Crystal  Space group  Functional  Static permittivity
ordered W0.5Mo0.5O3  #7  r2SCAN+rVV10  29
Rb2SiF6  #225  r²SCAN  5
BaSbF5  #57  r²SCAN  8
pseudobrookite Sc2TiO5  -  r²SCAN  21